Computed values

Sc5CuS8 (space group F-43m), neutral He interstitial, 28-atom cell, from the pure elements | PET-OMat-S (machine-learned potential) | ΔE_f: 0.40 eV
aluminum nitride AlN, Y(Al)-Ga(Al) pair | r2SCAN (remark: at or just beyond a band edge in HSE06) | transition level ε(0/−1) measured from the VBM: 5.22 eV